Simulation summary

tetragonal Y2RhGa8 [P4/mmm, No. 123]
functional: r²SCAN
Ga 4p electron count per atom (filled states): 1.9
occupied Ga 4p band centre relative to EF: -3.49 eV

SrLa3In4 [P4/mmm]
functional: r²SCAN
La 5d electron count per atom (filled states): 2.2
occupied La 5d band centre relative to EF: -1.74 eV
La 4f electron count per atom (filled states): 0.1
occupied La 4f band centre relative to EF: -0.91 eV
In 5s electron count per atom (filled states): 1.3
occupied In 5s band centre relative to EF: -5.30 eV

hexagonal ZrRh6Ge4 [P-6m2, No. 187]
functional: r²SCAN
Ge 4p electron count per atom (filled states): 2.7
occupied Ge 4p band centre relative to EF: -4.30 eV

orthorhombic CaLaNi4In2 [Pmm2, No. 25]
functional: r²SCAN
In 5s electron count per atom (filled states): 1.3
occupied In 5s band centre relative to EF: -5.83 eV
In 5p electron count per atom (filled states): 2.4
occupied In 5p band centre relative to EF: -2.45 eV

tetragonal Co2NiGe [I4/mmm, No. 139]
functional: r²SCAN
Ge 4p electron count per atom (filled states): 3.2
occupied Ge 4p band centre relative to EF: -4.90 eV

orthorhombic BaAgIn3 [Cmcm, No. 63]
functional: r²SCAN
In 5p electron count per atom (filled states): 2.3
occupied In 5p band centre relative to EF: -2.50 eV

cubic PaGe3 [Pm-3m, No. 221]
functional: r²SCAN
Pa 6d electron count per atom (filled states): 3.2
occupied Pa 6d band centre relative to EF: -4.27 eV
Pa 5f electron count per atom (filled states): 1.9
occupied Pa 5f band centre relative to EF: -1.04 eV
Ge 4s electron count per atom (filled states): 1.3
occupied Ge 4s band centre relative to EF: -8.19 eV

rhombohedral Na4U3RuN8 [R-3m, No. 166]
functional: r²SCAN
N 2p electron count per atom (filled states): 3.8
centre of gravity of the occupied N 2p states with respect to the top of the valence band: -3.30 eV

tetragonal Nd2ScSi2 [P4/mbm, No. 127]
functional: r²SCAN
Nd 5d electron count per atom (filled states): 2.3
occupied Nd 5d band centre relative to EF: -1.89 eV
Sc 3d electron count per atom (filled states): 1.6
occupied Sc 3d band centre relative to EF: -1.35 eV
Si 3p electron count per atom (filled states): 3.1
occupied Si 3p band centre relative to EF: -2.29 eV

Ti4VN5 [C2/m]
functional: r²SCAN
Ti 3d electron count per atom (filled states): 2.4
occupied Ti 3d band centre relative to EF: -4.24 eV
V 3d electron count per atom (filled states): 3.5
occupied V 3d band centre relative to EF: -2.92 eV
N 2p electron count per atom (filled states): 4.2
occupied N 2p band centre relative to EF: -5.54 eV

trigonal Cs3CaHg2Cl9 [P-3m1, No. 164]
functional: r²SCAN+rVV10
Cs 5p electron count per atom (filled states): 6.0
centre of gravity of the occupied Cs 5p states with respect to the top of the valence band: -6.34 eV
Hg 5d electron count per atom (filled states): 10
centre of gravity of the occupied Hg 5d states with respect to the top of the valence band: -5.32 eV
Cl 3p electron count per atom (filled states): 5.7
centre of gravity of the occupied Cl 3p states with respect to the top of the valence band: -1.49 eV

rhombohedral BaCu2Ag [R-3m, No. 166]
functional: r²SCAN
Ba 5p electron count per atom (filled states): 6.0
occupied Ba 5p band centre relative to EF: -14.09 eV
Cu 3d electron count per atom (filled states): 9.8
occupied Cu 3d band centre relative to EF: -2.70 eV
Ag 4d electron count per atom (filled states): 9.9
occupied Ag 4d band centre relative to EF: -5.09 eV

Cr2Zn9Ga3 [P-3m1]
functional: r²SCAN
Ga 4p electron count per atom (filled states): 2.6
occupied Ga 4p band centre relative to EF: -4.11 eV

monoclinic Ba3Ir2Sn4 [C2/m, No. 12]
functional: r²SCAN
Ba 5p electron count per atom (filled states): 6.0
occupied Ba 5p band centre relative to EF: -13.92 eV
Ir 5d electron count per atom (filled states): 8.3
occupied Ir 5d band centre relative to EF: -2.39 eV
Sn 5s electron count per atom (filled states): 1.6
occupied Sn 5s band centre relative to EF: -7.37 eV

tetragonal Pd6PtGa [P4/mmm, No. 123]
functional: r²SCAN
Ga 4p electron count per atom (filled states): 2.0
occupied Ga 4p band centre relative to EF: -3.93 eV

CsBe2(BO3)F2 [R32]
functional: r²SCAN
Cs 5p electron count per atom (filled states): 5.9
centre of gravity of the occupied Cs 5p states with respect to the top of the valence band: -5.06 eV
B 2p electron count per atom (filled states): 1.1
centre of gravity of the occupied B 2p states with respect to the top of the valence band: -3.95 eV
O 2p electron count per atom (filled states): 5.0
centre of gravity of the occupied O 2p states with respect to the top of the valence band: -2.58 eV